crystal, symmetry, functional, remark, net moment [μB/atom]
Ba3Gd2Th5As10, P-3m1, r2SCAN+rVV10, the magnetic order is undecided, 0.0
Be3PdS4, P4_2/mmc, r2SCAN, -, 0.0